Simulation summary

When Nb2CoCu (space group I4/mmm) (under uniaxial strain of +1.5% in the [110] direction) is calculated with SG4, the density of states within about 0.2 eV of the Fermi energy is 0.937 states/eV per atom.